r2SCAN meta-GGA predicts that tetragonal LaAg2SnGe (I4mm, No. 107) has a Sn 5s orbital occupancy per atom of 1.4, a Sn 5s-band center vs. EF (occupied states) of -7.82 eV, a Sn 5p orbital occupancy per atom of 3.0, a Sn 5p-band center vs. EF (occupied states) of -2.81 eV, a Ge 4s orbital occupancy per atom of 1.5 and a Ge 4s-band center vs. EF (occupied states) of -8.90 eV. r2SCAN meta-GGA gives tetragonal Ta2CrPt9 (P4/mmm, No. 123) a Ta 5d orbital occupancy per atom of 3.8, a Ta 5d-band center vs. EF (occupied states) of -4.39 eV, a Cr 3d orbital occupancy per atom of 4.9, a Cr 3d-band center vs. EF (occupied states) of -1.62 eV, a Pt 5d orbital occupancy per atom of 8.9 and a Pt 5d-band center vs. EF (occupied states) of -4.05 eV. r2SCAN+rVV10 gives cubic Rb4Cd3SnBr12 (Im-3m, No. 229) a Sn 5p orbital occupancy per atom of 1.5, a Br 4p orbital occupancy per atom of 5.6 and a Br 4p-band center vs. VBM (occupied states) of -2.63 eV. r2SCAN meta-GGA gives CoPt3Cu2 (Cmmm) a Co 3d orbital occupancy per atom of 7.6, a Co 3d-band center vs. EF (occupied states) of -2.81 eV, a Pt 5d orbital occupancy per atom of 9.1, a Pt 5d-band center vs. EF (occupied states) of -3.34 eV, a Cu 3d orbital occupancy per atom of 9.7 and a Cu 3d-band center vs. EF (occupied states) of -2.46 eV. r2SCAN+U gives Ba3NiTa2O9 (P-3m1) an O 2p orbital occupancy per atom of 5.1 and an O 2p-band center vs. VBM (occupied states) of -1.96 eV. r2SCAN meta-GGA predicts that orthorhombic LaIrCuAl5 (Imm2, No. 44) has a La 5d orbital occupancy per atom of 2.2, a La 5d-band center vs. EF (occupied states) of -2.47 eV, a La 4f orbital occupancy per atom of 0.2, a La 4f-band center vs. EF (occupied states) of -1.60 eV, an Ir 5d orbital occupancy per atom of 8.2 and an Ir 5d-band center vs. EF (occupied states) of -3.42 eV. r2SCAN meta-GGA gives Sc3NiZn2 (P4/mmm) a Sc 3d orbital occupancy per atom of 2.1, a Sc 3d-band center vs. EF (occupied states) of -1.76 eV, a Ni 3d orbital occupancy per atom of 8.9, a Ni 3d-band center vs. EF (occupied states) of -2.09 eV, a Zn 3d orbital occupancy per atom of 9.9 and a Zn 3d-band center vs. EF (occupied states) of -7.25 eV. r2SCAN meta-GGA gives Sr3LaV3O12 (Cm) an O 2p orbital occupancy per atom of 4.9 and an O 2p-band center vs. VBM (occupied states) of -1.81 eV.